DFT results

Within r²SCAN with the coupling to phonons, Li3MgPd2H12 (P-4m2) (spin-orbit: if heavy) is found to have an electronic heat capacity coefficient calculated with r2SCAN, after any correction for spin-orbit interaction of 6.92 mJ/(mol K²).

The neutral nickel vacancy (VNi) (6-fold site) in Ni5GaSe8 (nickel gallium selenide) (I-4m2, No. 119) (28-atom host supercell) was studied in vdW-DF-cx, where its DOS within ~0.4 eV of E_F equals 0.666 states/eV per atom.

Within DFT (r2SCAN), MnRhSn intermetallic (P63/mmc, No. 194) is found to have a cell volume per atom of 17 Å3/atom.

A random substitutional alloy of CdS1−xSex (x = 0.364) (P63mc, No. 186) was studied in r²SCAN+rVV10, where its cell volume per atom equals 26 Å3/atom.